BaSrCu4Si2 (space group P-6m2)
functional: DFT-r2SCAN
Ba 5d contribution to N(EF) in states per eV per Ba atom: 1.02
Sr 4d contribution to N(EF) in states per eV per Sr atom: 0.55
Cu 3d contribution to N(EF) in states per eV per Cu atom: 0.081
Si 3p contribution to N(EF) in states per eV per Si atom: 0.33

SrPd2SnP (space group P4/nmm)
functional: DFT-r2SCAN
L*: 82
a* (CIELAB colour): -12
CIELAB b*: 36
chroma in the CIE L*a*b* colour space: 38

Sr2RhCu6Zn (space group #12)
functional: DFT-r2SCAN
Bader partial charge averaged over Sr sites: 1.39 e
Bader partial charge averaged over Rh sites: -0.88 e
Bader partial charge averaged over Cu sites: -0.30 e
Bader partial charge averaged over Zn sites: -0.08 e

GdPd2Ga (space group Pnma)
functional: DFT-r2SCAN
elongation of the Wulff shape: 1.07
flatness of the minimum-surface-energy crystal shape: 1.04
relative area of the most exposed facet family in the Wulff construction: 21.3 %
Wulff-shape surface energy Σγ_hkl A_hkl/ΣA_hkl: 1.30 J/m^2
E_f of a 5 nm nanoparticle: -0.700 eV/atom
Wulff crystal sphericity: 0.97

lanthanum dititanate (space group #12)
functional: DFT-r2SCAN
hole effective mass at 16° from the a axis: 1.6 mₑ
effective mass of holes at 16° to the ab-plane normal: 3.0 mₑ
hole effective mass along b: 5.2 mₑ

Mg4Ac4Ge4IBr3 (space group Pm)
functional: rev-vdW-DF2
ΔEf: -1.15 eV/atom

tricalcium tungstate (space group #148), vacancy on the O sublattice, Wyckoff position 18f (0.03, 0.19, 0.4)
functional: DD-RSH-CAM
remark: further charges may be stable
trap level Et − Ev (+1/+2): 4.53 eV
trap depth Ec − Et (+1/+2): 1.91 eV
trap level Et − Ev (0/+1): 5.20 eV
trap depth Ec − Et (0/+1): 1.25 eV

sodium hexatitanate (space group #12), at a temperature of 300 K
functional: DFT-r2SCAN
lattice thermal conductivity (κl) along [100]: 1.3 W m⁻¹ K⁻¹
b-direction phonon thermal conductivity kph: 2.5 W m⁻¹ K⁻¹
κph ∥ c: 2.2 W m⁻¹ K⁻¹

RaCuAmS3 (space group #63)
functional: DFT-r2SCAN
zz component of the Ra electric-field-gradient tensor in its principal axis system: -7.07 ×10²¹ V/m²
asymmetry parameter of the electric field gradient at Ra: 0.88
zz component of the Cu electric-field-gradient tensor in its principal axis system: -1.83 ×10²¹ V/m²
asymmetry parameter of the electric field gradient at Cu: 0.24
size of the Cu NMR quadrupolar coupling CQ: 9.72 MHz
maximum copper nuclear quadrupole resonance (NQR) frequency: 4.90 MHz

C8H14O4 (space group #1), pressurized to 1.5 GPa
functional: PBEsol+D3
remark: doubtful
electron band mass: 6.15 mₑ

tetragonal Ba2YCu3O6 (space group #123), at a temperature of 600 K
functional: DFT-r2SCAN
size of cubic forces relative to harmonic forces in per cent for classical thermal motion: 28
percent 4-phonon contribution to τ⁻¹ of heat-carrying phonons: 18
percentage of lattice thermal conductivity from wave-like tunnelling: 19

Tm2Ru2O7 (space group Fd-3m)
functional: PBEsol+U
static dielectric constant ε0: 20.1

SrSc2O4 (space group Fd-3m), at 600 K
functional: DFT-r2SCAN
frequency below which phonons contribute 50% of κL: 78 cm⁻¹
frequency below which phonons contribute 90% of κL: 232 cm⁻¹

YNbIr2Sb2 (space group Pmn21)
functional: DFT-r2SCAN
ν of the strongest IR band: 183 cm⁻¹
IIR of the strongest band: 254 km/mol
total infrared intensity: 1492 km/mol
ωLO,max: 255 cm⁻¹

ScAl3N4 (space group R3m), -1.5% biaxial strain in the (11-20) plane
functional: mBJ
remark: doubtful
hole conductivity effective mass (directional harmonic mean): 1.152 mₑ

BiSbTe3 (space group #10), F at the Te position, Wyckoff position 1e at (0.5, 0.5, 0)
functional: DFT-HSE06
trap level Et − Ev (-1/+1): 0.50 eV
trap depth Ec − Et (-1/+1): 0.15 eV